Computed values

| Formula | Space group | Theory | Result |
|---|---|---|---|
| Pb2RuSnO6 | P4/mmm | DFT (PBE) | cell volume (10 atoms) 133.5 Å³; volume per atom 13.35 Å³ |
| Ni8As6BiSb | Fmm2 | SevenNet-l3i5 (machine-learned potential) | conventional cell volume 996.8 Å³; number of atoms in the cell 64; volume per atom 15.57 Å³ |
| rhombohedral Eu$_{4}$MgIn$_{3}$ | R$\bar{3}$m, no. 166 | r2SCAN meta-GGA | unit-cell volume (hexagonal axes, Z = 3) 742.6 Å³ |
| monoclinic TlAg$_{7}$Cd$_{16}$Ga$_{8}$S$_{32}$ | Cm, no. 8 | r²SCANh | volume of the unit cell 3036 Å³; number of formula units Z 2 |
| monoclinic PuGeF$_{7}$ | P2$_{1}$, no. 4 | r²SCAN+U | unit cell volume 260.3 Å³; number of atoms in the cell 18 |
| rhombohedral CdCl$_{2}$ | R$\bar{3}$m, no. 166 | rVV10 | unit cell volume (hexagonal axes) 227.0 Å³; number of formula units Z 3 |
| Hf3AlN2 | Immm | SOGGA | volume of the unit cell (Z = 2) 172.7 Å³ |
| B2 NiAl | Pm-3m | r2SCAN meta-GGA | volume of the conventional unit cell (Z = 1) 23.60 Å³ |